crystal; space group; case; method; remark; result
Ag5(PO4)F2; Amm2; holes; HSE06 + spin-orbit coupling; -; "Seebeck coefficient S at T = 600 K and doping concentration 1e+18 cm⁻³ 731 uV/K; Seebeck coefficient S at T = 600 K and doping concentration 1e+19 cm⁻³ 532 uV/K; Seebeck coefficient S at T = 600 K and doping concentration 1e+20 cm⁻³ 334 uV/K; Seebeck coefficient S at T = 600 K and doping concentration 1e+21 cm⁻³ 139 uV/K"
hexagonal La₃TiP₅; P6₃/mcm, No. 193; n-type conduction; r2SCAN + spin-orbit coupling; The undoped crystal's own electrons and holes change the coefficient by 10 μV/K or more up to 10²¹ per cm³ at 300 K, up to 10²¹ at 600 K and up to 10²¹ at 900 K, and the second set's often at heavier doping and lower temperature too. Those values, of which some even have their sign reversed, hang on the overlap, and on giving electrons and holes the same relaxation time. r2SCAN can close a real gap. HSE06 gives these bands no gap; "Seebeck coefficient S at T = 600 K and doping concentration 1e+18 cm⁻³ 20 uV/K; Seebeck coefficient S at T = 600 K and doping concentration 1e+19 cm⁻³ 20 uV/K; Seebeck coefficient S at T = 600 K and doping concentration 1e+20 cm⁻³ 20 uV/K; Seebeck coefficient S at T = 600 K and doping concentration 1e+21 cm⁻³ 23 uV/K"
Bi2(SeO3)2(SeO4); C2/c; electrons; r2SCAN + spin-orbit coupling; -; "Seebeck coefficient S at T = 600 K and doping concentration 1e+18 cm⁻³ -735 uV/K; Seebeck coefficient S at T = 600 K and doping concentration 1e+19 cm⁻³ -536 uV/K; Seebeck coefficient S at T = 600 K and doping concentration 1e+20 cm⁻³ -339 uV/K; Seebeck coefficient S at T = 600 K and doping concentration 1e+21 cm⁻³ -151 uV/K"
orthorhombic HfPtGe; Pnma, No. 62; p-type carriers; HSE06 + spin-orbit coupling; -; "Seebeck coefficient S at T = 600 K and doping concentration 1e+18 cm⁻³ -14 uV/K; Seebeck coefficient S at T = 600 K and doping concentration 1e+19 cm⁻³ -12 uV/K; Seebeck coefficient S at T = 600 K and doping concentration 1e+20 cm⁻³ 16 uV/K; Seebeck coefficient S at T = 600 K and doping concentration 1e+21 cm⁻³ 66 uV/K"
monoclinic Ca₂PtSnO₆; P2₁/c, No. 14; p-type carriers; HSE06 + spin-orbit coupling; -; "Seebeck coefficient S at T = 600 K and doping concentration 1e+18 cm⁻³ 685 uV/K; Seebeck coefficient S at T = 600 K and doping concentration 1e+19 cm⁻³ 487 uV/K; Seebeck coefficient S at T = 600 K and doping concentration 1e+20 cm⁻³ 294 uV/K; Seebeck coefficient S at T = 600 K and doping concentration 1e+21 cm⁻³ 125 uV/K"
Sc4OsCl4; C2/c; electrons; HSE06 + spin-orbit coupling; -; "Seebeck coefficient S at T = 600 K and doping concentration 1e+18 cm⁻³ -794 uV/K; Seebeck coefficient S at T = 600 K and doping concentration 1e+19 cm⁻³ -596 uV/K; Seebeck coefficient S at T = 600 K and doping concentration 1e+20 cm⁻³ -398 uV/K; Seebeck coefficient S at T = 600 K and doping concentration 1e+21 cm⁻³ -199 uV/K"
orthorhombic lithium gallium sulfide; -; n-type conduction; r2SCAN + spin-orbit coupling; -; "Seebeck coefficient S at T = 600 K and doping concentration 1e+18 cm⁻³ -592 uV/K; Seebeck coefficient S at T = 600 K and doping concentration 1e+19 cm⁻³ -400 uV/K; Seebeck coefficient S at T = 600 K and doping concentration 1e+20 cm⁻³ -246 uV/K; Seebeck coefficient S at T = 600 K and doping concentration 1e+21 cm⁻³ -127 uV/K"
trigonal Ca₁₀(PO₄)₆Se; P-3, No. 147; p-type carriers; HSE06 + spin-orbit coupling; The holes are so heavy that they may hop rather than move in bands, which the calculation assumes; "Seebeck coefficient S at T = 600 K and doping concentration 1e+18 cm⁻³ 714 uV/K; Seebeck coefficient S at T = 600 K and doping concentration 1e+19 cm⁻³ 516 uV/K; Seebeck coefficient S at T = 600 K and doping concentration 1e+20 cm⁻³ 316 uV/K; Seebeck coefficient S at T = 600 K and doping concentration 1e+21 cm⁻³ 105 uV/K"
orthorhombic barium zinc fluoride; Cmc2₁, No. 36; p-type carriers; HSE06 + spin-orbit coupling; -; "Seebeck coefficient S at T = 600 K and doping concentration 1e+18 cm⁻³ 848 uV/K; Seebeck coefficient S at T = 600 K and doping concentration 1e+19 cm⁻³ 650 uV/K; Seebeck coefficient S at T = 600 K and doping concentration 1e+20 cm⁻³ 451 uV/K; Seebeck coefficient S at T = 600 K and doping concentration 1e+21 cm⁻³ 251 uV/K"
orthorhombic NaScCl₄; Pbcn, No. 60; p-type carriers; r2SCAN + spin-orbit coupling; The holes are so heavy that they may hop rather than move in bands, which the calculation assumes; "Seebeck coefficient S at T = 600 K and doping concentration 1e+18 cm⁻³ 784 uV/K; Seebeck coefficient S at T = 600 K and doping concentration 1e+19 cm⁻³ 586 uV/K; Seebeck coefficient S at T = 600 K and doping concentration 1e+20 cm⁻³ 388 uV/K; Seebeck coefficient S at T = 600 K and doping concentration 1e+21 cm⁻³ 197 uV/K"
Ba2YScS5; Cmc21; holes; HSE06 + spin-orbit coupling; -; "Seebeck coefficient S at T = 600 K and doping concentration 1e+18 cm⁻³ 576 uV/K; Seebeck coefficient S at T = 600 K and doping concentration 1e+19 cm⁻³ 380 uV/K; Seebeck coefficient S at T = 600 K and doping concentration 1e+20 cm⁻³ 195 uV/K; Seebeck coefficient S at T = 600 K and doping concentration 1e+21 cm⁻³ 73 uV/K"
BaMgF4; Cmc21; holes; r2SCAN + spin-orbit coupling; The holes are so heavy that they may hop rather than move in bands, which the calculation assumes; "Seebeck coefficient S at T = 600 K and doping concentration 1e+18 cm⁻³ 908 uV/K; Seebeck coefficient S at T = 600 K and doping concentration 1e+19 cm⁻³ 710 uV/K; Seebeck coefficient S at T = 600 K and doping concentration 1e+20 cm⁻³ 511 uV/K; Seebeck coefficient S at T = 600 K and doping concentration 1e+21 cm⁻³ 312 uV/K"
monoclinic C₈H₁₀CdK₂N₂; C2/c, No. 15; p-type carriers; r2SCAN + spin-orbit coupling; -; "Seebeck coefficient S at T = 600 K and doping concentration 1e+18 cm⁻³ 713 uV/K; Seebeck coefficient S at T = 600 K and doping concentration 1e+19 cm⁻³ 515 uV/K; Seebeck coefficient S at T = 600 K and doping concentration 1e+20 cm⁻³ 315 uV/K; Seebeck coefficient S at T = 600 K and doping concentration 1e+21 cm⁻³ 112 uV/K"
orthorhombic Zn₂SnSiN₄; Pmn2₁, No. 31; p-type carriers; r2SCAN + spin-orbit coupling; -; "Seebeck coefficient S at T = 600 K and doping concentration 1e+18 cm⁻³ 703 uV/K; Seebeck coefficient S at T = 600 K and doping concentration 1e+19 cm⁻³ 505 uV/K; Seebeck coefficient S at T = 600 K and doping concentration 1e+20 cm⁻³ 309 uV/K; Seebeck coefficient S at T = 600 K and doping concentration 1e+21 cm⁻³ 129 uV/K"
orthorhombic barium metagermanate; -; n-type conduction; HSE06 + spin-orbit coupling; -; "Seebeck coefficient S at T = 600 K and doping concentration 1e+18 cm⁻³ -472 uV/K; Seebeck coefficient S at T = 600 K and doping concentration 1e+19 cm⁻³ -277 uV/K; Seebeck coefficient S at T = 600 K and doping concentration 1e+20 cm⁻³ -110 uV/K"
Cu2ZnSnS4; I-42m; holes; HSE06 + spin-orbit coupling; -; "Seebeck coefficient S at T = 600 K and doping concentration 1e+18 cm⁻³ 669 uV/K; Seebeck coefficient S at T = 600 K and doping concentration 1e+19 cm⁻³ 472 uV/K; Seebeck coefficient S at T = 600 K and doping concentration 1e+20 cm⁻³ 280 uV/K; Seebeck coefficient S at T = 600 K and doping concentration 1e+21 cm⁻³ 117 uV/K"